Calculated properties

Formula, Space group, Case, Method, Remark, Result
Hf2NiZn, "P4/mmm, No. 123", -, DFT-r2SCAN, -, interband ε2 (3 eV) 13; interband ε2 (5 eV) 10
C20H12N2O8, "P-1, No. 2", -, r²SCAN+rVV10, -, "electrons per atom (filled shells, C 2p) 2.4; band centre from the valence band top (filled shells, C 2p) -5.88 eV; electrons per atom (filled shells, H 1s) 0.6; band centre from the valence band top (filled shells, H 1s) -7.42 eV; electrons per atom (filled shells, O 2p) 4.7; band centre from the valence band top (filled shells, O 2p) -4.53 eV"
Ra2LuPaO6, "Fm-3m, No. 225", -, DFT-r2SCAN, -, volume 17.0 Å³ per atom
In3GaTeSeS2, "Cm, No. 8", -, rVV10, -, formation energy -0.50 eV per atom
Ni4Zn3Si, P4/mmm, -, DFT-r2SCAN, -, nearest neighbours (Ni–Si) 2.34 Å; nearest neighbours (Ni–Zn) 2.49 Å
VIrPtZn, P4mm, -, DFT-r2SCAN, -, mean spins with what they induce (V) 1.02 μB
V6PdSi, "Pm-3, No. 200", -, DFT-r2SCAN, -, colour CIELAB (L*) 85; colour CIELAB (a*) 2; colour CIELAB (b*) 5; colour CIELAB (C*) 5
LaRh3Sn2, "P6/mmm, No. 191", -, DFT-r2SCAN, -, absorption of a small sphere in water (400 to 700 nm) 20 μm²/μm³; absorption of a small sphere in water (700 to 1350 nm) 4.0 μm²/μm³
RbAg2F4, C2/c, -, DFT-HSE06, -, theoretical least direct gap 1.77 eV
CsRbInAlSe4, P4/nbm, -, r²SCAN+rVV10, -, mean surface energy of the equilibrium shape 0.35 J/m²; share of the equilibrium shape on its main form of face 39 %; flatness of the equilibrium shape 1; elongation of the equilibrium shape 1.79; sphericity of the equilibrium shape 0.91; formation energy of a 5 nm particle -1.130 eV per atom
orthorhombic copper zinc silicon selenide, -, -, r²SCAN+rVV10, -, largest acousto-optic figure of merit for longitudinal sound 15.03 10⁻¹⁵ s³/kg; largest Brillouin figure n⁷p²/ρv 136 10⁻⁹ m² s/kg; change of the mean refractive index with pressure -4.00 10⁻³ per GPa; largest stress-optic coefficient 28.18 per TPa
BiSb3Te3S3, "Cm, No. 8", -, r²SCAN + spin-orbit coupling, "The undoped crystal's own electrons and holes change the coefficient by 10 μV/K or more up to 10¹⁸ per cm³ at 300 K, up to 10¹⁹ at 600 K and up to 10¹⁹ at 900 K, and the second set's often at heavier doping and lower temperature too. Those values, of which some even have their sign reversed, hang on the gap, and on giving electrons and holes the same relaxation time. r2SCAN usually makes a gap too narrow. HSE06 gives these bands a gap of 0.27 eV", "undoped Seebeck coefficient (best conducting, 300 K) -46 μV/K; undoped Seebeck coefficient (best conducting, 600 K) -44 μV/K; undoped Seebeck coefficient (best conducting, 900 K) -46 μV/K; undoped Seebeck coefficient (second, 300 K) -66 μV/K; undoped Seebeck coefficient (second, 600 K) -58 μV/K; undoped Seebeck coefficient (second, 900 K) -56 μV/K"
PbGe2F6, C2/m, -, PET-MAD-S 1.6 (machine-learned potential), -, lowest optical phonon at the zone centre (negative if imaginary) 30.30 cm⁻¹
CsBi2F7, "Cmmm, No. 65", -, DFT-HSE06, -, lowest optical phonon at the zone centre (negative if imaginary) -68.43 cm⁻¹
CeTe2I2, C2/m, -, r²SCAN+rVV10, -, formation energy -1.10 eV per atom
KNaCuP2O7, "P21/c, No. 14", -, DFT-HSE06, -, sizes of the largest moments within atomic spheres (Cu) 0.78 μB
MgFeCrO4, "Imma, No. 74", at 600 K, r²SCAN+U, -, cubic forces at classical thermal displacements percent of harmonic 21; four phonon percent of heat carrying phonons scattering 7; tunnelling percent of conductivity 5
Ge(BF4)2, C2, -, r²SCAN+rVV10 and r²SCAN, -, strongest Raman line 221 cm-1; strongest Raman line percent of area 13; strongest Raman line efficiency 11 ×10⁻⁹ per cm per sr; total Raman efficiency 86 ×10⁻⁹ per cm per sr; mean electronic permittivity 2.22
Li6NI2F, "Pmmn, No. 59", -, r²SCAN + spin-orbit coupling, -, valence spin splitting 0.00 meV; valence spin splitting coefficient α 0.00 eV Å; conduction spin splitting 0.00 meV; conduction spin splitting coefficient α 0.00 eV Å
UAs, R-3m, -, DFT-r2SCAN, -, field gradient Vzz (As) -1.70 ×10²¹ V/m²; field gradient's asymmetry (As) 0.00; quadrupole coupling size (As) 12.8 MHz; highest NQR line (As) 6.39 MHz
C28H24HgN2O2S2, "P-1, No. 2", -, r²SCAN+rVV10, -, field gradient Vzz (N) -6.23 ×10²¹ V/m²; field gradient's asymmetry (N) 0.52; quadrupole coupling size (N) 3.08 MHz; highest NQR line (N) 2.71 MHz; field gradient Vzz (O) -14.1 ×10²¹ V/m²; field gradient's asymmetry (O) 0.41
AuIrS2, "R-3m, No. 166", -, r²SCAN + spin-orbit coupling, -, valence spin splitting 0.00 meV; valence spin splitting coefficient α 0.00 eV Å; conduction spin splitting 0.00 meV; conduction spin splitting coefficient α 0.00 eV Å
LuCu4In, F-43m, -, PET-MAD-S 1.6 (machine-learned potential), without LO-TO splitting, highest zone-center phonon frequency 284 cm⁻¹
TbPt4In, "F-43m, No. 216", "(110)-oriented surface, outermost layer half a layer of Pt, subsurface TbPt2In", DFT-r2SCAN, -, mean surface energy 1.37 J/m²; mean tensile surface stress averaged over directions 1.7 N/m
Na3NdTm2Se6, "C2/m, No. 12", -, r²SCAN+rVV10, -, electron density of states mass 1.3 m_e; effective density of conduction states at 300 K 3.8e+19 per cm³; distance to the next conduction band 0.36 eV; hole mass 0.80 m_e; hole density of states mass 1.5 m_e; effective density of valence states at 300 K 4.4e+19 per cm³
FeNbS5, "P21/m, No. 11", at 300 K, r²SCAN+rVV10, "metallic, and in good metals electrons carry most of the heat; the lattice part leaves out scattering by electrons, so may be too high", lattice thermal conductivity (a) 2.1 W/(m K); lattice thermal conductivity (b) 11 W/(m K); lattice thermal conductivity (c) 2.0 W/(m K)
CsRb2ReO4, "I-4, No. 82", -, DFT-r2SCAN, -, hole mass (harmonic mean over directions) 3.998 m_e
MoFe2P12, "Pbcn, No. 60", -, DFT-r2SCAN, -, electron density of states mass 1.1 m_e; effective density of conduction states at 300 K 2.8e+19 per cm³; distance to the next conduction band 0.00 eV; hole mass 1.5 m_e; hole density of states mass 2.0 m_e; effective density of valence states at 300 K 7e+19 per cm³
Ag2InGaS4, "I-4, No. 82", point defect Sn_In, r²SCAN with HSE06 band edges, further charges may be stable, unpaired electrons (charge +1) 0.00; unpaired electrons (charge 0) 1
ZnZrNb2O8, "P2, No. 3", -, DFT-r2SCAN, -, bulk over shear modulus 2.99; longitudinal sound speed 6.55 km/s; transverse sound speed 3.15 km/s; mean sound speed 3.54 km/s; Debye temperature 465 K; minimum lattice thermal conductivity 1.4 W/(m K)
Sr2Cu2O5, "Pbam, No. 55", -, r²SCAN + spin-orbit coupling, "The undoped crystal's own electrons and holes change the coefficient by 10 μV/K or more up to 10²¹ per cm³ at 300 K, up to 10²¹ at 600 K and up to 10²¹ at 900 K, and the second set's often at heavier doping and lower temperature too. Those values, of which some even have their sign reversed, hang on the overlap, and on giving electrons and holes the same relaxation time. r2SCAN can close a real gap", "undoped Seebeck coefficient (a, 300 K) 32 μV/K; undoped Seebeck coefficient (a, 600 K) 41 μV/K; undoped Seebeck coefficient (a, 900 K) 37 μV/K; undoped Seebeck coefficient (b, 300 K) 16 μV/K; undoped Seebeck coefficient (b, 600 K) 55 μV/K; undoped Seebeck coefficient (b, 900 K) 74 μV/K"
HfGeTe4(010)/Th3N4(01-15) heterointerface, -, -, r²SCAN+rVV10 with HSE06 band edges, -, valence offset (film less substrate) -0.0146 eV; conduction offset (film less substrate) -1.60 eV